Computed values

crystal	space group	method	result
1T-GeS2	P-3m1	DFT (LDA)	unit cell volume 56.35 Å³; number of formula units Z 1
pyrochlore lutetium hafnate	Fd-3m, #227	r2SCANh	volume of the unit cell 1110 Å³; number of atoms in the cell 88
PtIn2	Fm-3m	SevenNet-0 (machine-learned potential)	cell volume 273.0 Å³; number of atoms in the cell 12
Ti5GaSb2	I4/mcm, #140	DFT (r2SCAN)	conventional cell volume (32 atoms) 563.5 Å³
Nb3PtN	Pmmm, #47	r2SCAN+SOC	unit cell volume (5 atoms) 74.20 Å³
Ca5As4P4	C2/m	DFT-PBEsol	conventional cell volume 602.4 Å³; number of formula units Z 2
GeSb2S4	R3m, #160	rev-vdW-DF2	unit cell volume (hexagonal axes) 487.7 Å³; number of atoms in the cell 21; volume per atom 23.22 Å³
Eu2Co2GeC	Immm, #71	DFT (r2SCAN)	conventional cell volume (Z = 2) 220.1 Å³
zirconium monosulfide	I41md, #109	GFN1-xTB (tight binding)	cell volume V 159.0 Å³; number of atoms in the cell 8; volume per atom 19.87 Å³
indium oxide	C2/m, #12	DFT (r2SCAN)	unit-cell volume (Z = 6) 367.3 Å³
Zr5Ni3	P-4m2, #115	DFT-PBEsol	volume of the conventional unit cell 138.4 Å³; number of atoms in the cell 8
Ir8Cu	I4/mmm, #139	PET-OMAD-S (machine-learned potential)	unit cell volume 249.1 Å³; number of formula units Z 2
TlAgThBr6	P-31c, #163	r2SCAN+rVV10	volume of the conventional unit cell 645.7 Å³; number of atoms in the cell 18
Cs2Ge2O3	I213, #199	r2SCAN+rVV10	conventional cell volume 620.5 Å³; number of formula units Z 4
MgBr2·9H2O	C2/c	r2SCAN+D3	volume of the unit cell 1175 Å³; number of formula units Z 4
Pt3Sc2S6	C2/m, #12	r2SCAN+D4	unit-cell volume (Z = 2) 431.9 Å³
SrCa3Hg2Sn2	P-4m2, #115	PET-MAD-S 1.6 (machine-learned potential)	volume of the unit cell 232.2 Å³; number of atoms in the cell 8; volume per atom 29.02 Å³
Ti3Nb	Fm-3m, #225	DFT-PBE	volume of the unit cell 277.7 Å³; number of atoms in the cell 16
B4N3As	Pmm2	DFT-PBEsol	unit-cell volume (Z = 1) 60.36 Å³
ZnPtSe2	P-3m1	DFT-PBE	volume of the conventional unit cell (Z = 1) 78.92 Å³
NiAu2Sn2	P-6m2	DFT-PBEsol	volume of the unit cell 94.11 Å³; number of formula units Z 1
Hf3Mo3CN5	P3m1, #156	DFT-PBE	cell volume V 132.6 Å³; number of formula units Z 1; volume per atom 11.05 Å³
monteponite (cadmium oxide)	-	PET-OMat-S (machine-learned potential)	unit cell volume 109.5 Å³; number of atoms in the cell 8; volume per atom 13.69 Å³
Cs2CuAuI6	I4/mmm, #139	DFT-PBEsol	unit cell volume 763.6 Å³; number of formula units Z 2
Li3MnO3F	Pmmm	r2SCAN+U	unit cell volume 63.60 Å³; number of formula units Z 1
GaAlPAs	Pmm2, #25	SevenNet-0 (machine-learned potential)	unit-cell volume 88.57 Å³; number of formula units Z 1
ZrPdAg	I4mm, #107	PET-OMat-S (machine-learned potential)	conventional cell volume 109.8 Å³; number of atoms in the cell 6; volume per atom 18.30 Å³
Al3B5N8	Pmm2, #25	DFT (LDA)	unit cell volume (16 atoms) 160.4 Å³
Cu4Si	I4/m, #87	PET-OMat-S (machine-learned potential)	unit cell volume (Z = 2) 119.0 Å³
Hg6Ge3S11	P1	DFT (r2SCAN)	unit-cell volume 508.2 Å³; number of formula units Z 1
CoPd	P-6m2, #187	PBE+D2	cell volume 25.69 Å³; number of formula units Z 1
zirconium digermanide	P21/m, #11	PW91	conventional cell volume 112.5 Å³; number of atoms in the cell 6